DFT results

Mg2Hg2Zn3CdS8 (Pm) / r2SCAN / cell volume V (16 atoms): 360.8 Å³
Mg2HfIr2 (I4/mmm, No. 139) / r2SCAN / cell volume V (Z = 2): 168.7 Å³ / volume per atom: 16.87 Å³